Calculated properties

compound, symmetry, case, theory, remark, result
PdAg, C2/m, -, r²SCAN, -, N_4d(EF) of Pd in states/(eV·Pd atom) 0.45; N_4d(EF) of Ag in states/(eV·Ag atom) 0.044
rhombohedral holmium oxyfluoride, R-3m, for T = 300 K, r²SCAN, -, median free path of the heat carriers 22 nm; median heat-carrier speed 2.8 km/s; median relaxation time of heat-carrying phonons 7.9 ps
ZnS, P63mc, -, r²SCAN, signs depend on the cell's orientation, frequency-doubling coefficient d33 11.5 pm/V; frequency-doubling coefficient d31 -5.60 pm/V
tetragonal TaSiAs, P4/nmm, -, r²SCAN, -, ratio of absorption cross-section to particle volume for a small sphere suspended in water at wavelengths of 400 to 700 nm 6.7 μm²/μm³; ratio of absorption cross-section to particle volume for a small sphere suspended in water at wavelengths of 700 to 1350 nm 3.8 μm²/μm³
tetragonal PtZr5, P4/mmm, -, r²SCAN, -, ΔEf -0.35 eV/atom
monoclinic AgICl, C2/m, -, r²SCAN+rVV10, -, ε2^inter(0.5 eV) 20; ε2^inter(0.75 eV) 22; ε2^inter(1 eV) 15; ε2^inter(1.25 eV) 19; ε2^inter(1.5 eV) 21; ε2^inter(2 eV) 2.9
Zr3Co2PtAl3, P-62m, -, r²SCAN, -, (ρλ)_max (worst transport axis) 43.0 ×10⁻¹⁶ Ω m²
HfO2, Pca21, Sr on Hf's site next to Ti on Hf's site, HSE, the host may rearrange around Sr_Hf–Ti_Hf(0), (0/-2) defect level above the top of the valence band 1.40 eV; (0/-2) defect level below the bottom of the conduction band 4.68 eV